Computed values

[r2SCAN + spin-orbit coupling] TlAlSiO4 (Pnma), electrons: peak thermoelectric power factor per relaxation time at 300 K = 3.1 ×10¹⁰ W/(m K² s), peak thermoelectric power factor per relaxation time at 600 K = 8.5 ×10¹⁰ W/(m K² s), peak thermoelectric power factor per relaxation time at 900 K = 15 ×10¹⁰ W/(m K² s)
[HSE06 + spin-orbit coupling] Ni1 P2 Se6 (C2, no. 5), CB electrons: peak thermoelectric power factor per relaxation time at 300 K = 15 ×10¹⁰ W/(m K² s), peak thermoelectric power factor per relaxation time at 600 K = 32 ×10¹⁰ W/(m K² s), peak thermoelectric power factor per relaxation time at 900 K = 40 ×10¹⁰ W/(m K² s)
[HSE06 + spin-orbit coupling] sodium hydrogen sulfide (P21/m, no. 11), p-type conduction: peak thermoelectric power factor per relaxation time at 300 K = 29 ×10¹⁰ W/(m K² s), peak thermoelectric power factor per relaxation time at 600 K = 63 ×10¹⁰ W/(m K² s), peak thermoelectric power factor per relaxation time at 900 K = 83 ×10¹⁰ W/(m K² s)
[r2SCAN + spin-orbit coupling] ZnPtTeO6 (P-31c), electrons: peak thermoelectric power factor per relaxation time at 300 K = 12 ×10¹⁰ W/(m K² s), peak thermoelectric power factor per relaxation time at 600 K = 25 ×10¹⁰ W/(m K² s), peak thermoelectric power factor per relaxation time at 900 K = 32 ×10¹⁰ W/(m K² s)
[HSE06 + spin-orbit coupling] MgCd2ZnSe4 (magnesium cadmium zinc selenide) (I-4, no. 82), p-type conduction: maximum S²σ/τ at 600 K for abs(S) ≥ 100 μV/K = 25 ×10¹⁰ W/(m K² s)
[HSE06 + spin-orbit coupling] LuCuS2 (lutetium copper sulfide) (P3m1, no. 156), CB electrons: peak thermoelectric power factor per relaxation time at 300 K = 29 ×10¹⁰ W/(m K² s), peak thermoelectric power factor per relaxation time at 600 K = 76 ×10¹⁰ W/(m K² s), peak thermoelectric power factor per relaxation time at 900 K = 120 ×10¹⁰ W/(m K² s)
[HSE06 + spin-orbit coupling] As1 Cu3 O4 (I-42m, no. 121), CB electrons: peak thermoelectric power factor per relaxation time at 300 K = 2.3 ×10¹⁰ W/(m K² s), peak thermoelectric power factor per relaxation time at 600 K = 6.2 ×10¹⁰ W/(m K² s), peak thermoelectric power factor per relaxation time at 900 K = 11 ×10¹⁰ W/(m K² s)
[HSE06 + spin-orbit coupling] BaTiSe3 (P63/mmc), holes: maximum S²σ/τ at 300 K for abs(S) ≥ 100 μV/K = 8.2 ×10¹⁰ W/(m K² s)
[r2SCAN + spin-orbit coupling] F1 La2 N1 Se1 (C2/m, no. 12), p-type conduction: peak thermoelectric power factor per relaxation time at 300 K = 13 ×10¹⁰ W/(m K² s), peak thermoelectric power factor per relaxation time at 600 K = 22 ×10¹⁰ W/(m K² s), peak thermoelectric power factor per relaxation time at 900 K = 27 ×10¹⁰ W/(m K² s)
[r2SCAN + spin-orbit coupling] RbYTe2 (rubidium yttrium telluride) (P63/mmc, no. 194), CB electrons: peak thermoelectric power factor per relaxation time at 300 K = 13 ×10¹⁰ W/(m K² s), peak thermoelectric power factor per relaxation time at 600 K = 35 ×10¹⁰ W/(m K² s), peak thermoelectric power factor per relaxation time at 900 K = 61 ×10¹⁰ W/(m K² s)
[r2SCAN + spin-orbit coupling] K2LiVO4 (potassium lithium vanadium oxide) (C2/m, no. 12), p-type conduction (remark: The holes are so heavy that they may hop rather than move in bands, which the calculation assumes): peak thermoelectric power factor per relaxation time at 300 K = 5.7 ×10¹⁰ W/(m K² s), peak thermoelectric power factor per relaxation time at 600 K = 9.6 ×10¹⁰ W/(m K² s), peak thermoelectric power factor per relaxation time at 900 K = 11 ×10¹⁰ W/(m K² s)
[HSE06 + spin-orbit coupling] Cd3ZnO4 (cadmium zinc oxide) (P-43m, no. 215), CB electrons: peak thermoelectric power factor per relaxation time at 300 K = 1.6 ×10¹⁰ W/(m K² s), peak thermoelectric power factor per relaxation time at 600 K = 4.6 ×10¹⁰ W/(m K² s), peak thermoelectric power factor per relaxation time at 900 K = 8.3 ×10¹⁰ W/(m K² s)
[r2SCAN + spin-orbit coupling] cubic potassium hexafluoroaluminate, CB electrons: peak thermoelectric power factor per relaxation time at 300 K = 3.1 ×10¹⁰ W/(m K² s), peak thermoelectric power factor per relaxation time at 600 K = 8.7 ×10¹⁰ W/(m K² s), peak thermoelectric power factor per relaxation time at 900 K = 16 ×10¹⁰ W/(m K² s)
[HSE06 + spin-orbit coupling] sulvanite copper niobium selenide (P-43m, no. 215), p-type conduction: peak thermoelectric power factor per relaxation time at 300 K = 12 ×10¹⁰ W/(m K² s), peak thermoelectric power factor per relaxation time at 600 K = 33 ×10¹⁰ W/(m K² s), peak thermoelectric power factor per relaxation time at 900 K = 51 ×10¹⁰ W/(m K² s)
[r2SCAN + spin-orbit coupling] La2Ti3O9 (lanthanum titanium oxide) (C2/m, no. 12), p-type conduction: peak thermoelectric power factor per relaxation time at 300 K = 23 ×10¹⁰ W/(m K² s), peak thermoelectric power factor per relaxation time at 600 K = 38 ×10¹⁰ W/(m K² s), peak thermoelectric power factor per relaxation time at 900 K = 45 ×10¹⁰ W/(m K² s)
[HSE06 + spin-orbit coupling] ZnInAlSe4 (zinc indium aluminum selenide) (I-4, no. 82), CB electrons: peak thermoelectric power factor per relaxation time at 300 K = 1.8 ×10¹⁰ W/(m K² s), peak thermoelectric power factor per relaxation time at 600 K = 7.4 ×10¹⁰ W/(m K² s), peak thermoelectric power factor per relaxation time at 900 K = 16 ×10¹⁰ W/(m K² s)
[r2SCAN + spin-orbit coupling] Al2 Mg1 N4 Si1 (I-42m, no. 121), CB electrons: peak thermoelectric power factor per relaxation time at 300 K = 2.7 ×10¹⁰ W/(m K² s), peak thermoelectric power factor per relaxation time at 600 K = 9.9 ×10¹⁰ W/(m K² s), peak thermoelectric power factor per relaxation time at 900 K = 23 ×10¹⁰ W/(m K² s)
[r2SCAN + spin-orbit coupling] Zn2SnF6 (zinc tin fluoride) (P-31m, no. 162), CB electrons: maximum S²σ/τ at 600 K for abs(S) ≥ 100 μV/K = 8.5 ×10¹⁰ W/(m K² s), maximum S²σ/τ at 900 K for abs(S) ≥ 100 μV/K = 18 ×10¹⁰ W/(m K² s)
[HSE06 + spin-orbit coupling] Bi4 S1 Se5 (C2/m, no. 12), p-type conduction: peak thermoelectric power factor per relaxation time at 300 K = 16 ×10¹⁰ W/(m K² s), peak thermoelectric power factor per relaxation time at 600 K = 28 ×10¹⁰ W/(m K² s), peak thermoelectric power factor per relaxation time at 900 K = 33 ×10¹⁰ W/(m K² s)
[r2SCAN + spin-orbit coupling] KCu3Te2 (C2/m), electrons (remark: The undoped crystal's own electrons and holes change the coefficient by 10 μV/K or more up to 10¹⁸ per cm³ at 900 K, and the second set's often at heavier doping and lower temperature too. Those values hang on the gap, and on giving electrons and holes the same relaxation time. r2SCAN usually makes a gap too narrow. HSE06 gives these bands a gap of 1.28 eV): maximum S²σ/τ at 300 K for abs(S) ≥ 100 μV/K = 11 ×10¹⁰ W/(m K² s)
[HSE06 + spin-orbit coupling] SrLa2HfO6 (strontium lanthanum hafnium oxide) (R3, no. 146), CB electrons: maximum S²σ/τ at 300 K for abs(S) ≥ 100 μV/K = 3.0 ×10¹⁰ W/(m K² s), maximum S²σ/τ at 600 K for abs(S) ≥ 100 μV/K = 8.1 ×10¹⁰ W/(m K² s)
[r2SCAN + spin-orbit coupling] Si2 Te1 (Cmcm, no. 63), CB electrons (remark: The undoped crystal's own electrons and holes change the coefficient by 10 μV/K or more up to 10²⁰ per cm³ at 300 K, up to 10²⁰ at 600 K and up to 10²¹ at 900 K, and the second set's often at heavier doping and lower temperature too. Those values, of which some even have their sign reversed, hang on the overlap, and on giving electrons and holes the same relaxation time. r2SCAN can close a real gap. HSE06 gives these bands a gap of 0.05 eV): peak thermoelectric power factor per relaxation time at 300 K = 11 ×10¹⁰ W/(m K² s), peak thermoelectric power factor per relaxation time at 600 K = 36 ×10¹⁰ W/(m K² s), peak thermoelectric power factor per relaxation time at 900 K = 62 ×10¹⁰ W/(m K² s)
[HSE06 + spin-orbit coupling] Bi2OSe2 (Cmc21), electrons: maximum S²σ/τ at 300 K for abs(S) ≥ 100 μV/K = 1.9 ×10¹⁰ W/(m K² s), maximum S²σ/τ at 600 K for abs(S) ≥ 100 μV/K = 5.4 ×10¹⁰ W/(m K² s), maximum S²σ/τ at 900 K for abs(S) ≥ 100 μV/K = 24 ×10¹⁰ W/(m K² s)
[r2SCAN + spin-orbit coupling] orthorhombic perovskite SZO (Pnma, no. 62), CB electrons: maximum S²σ/τ at 300 K for abs(S) ≥ 100 μV/K = 13 ×10¹⁰ W/(m K² s)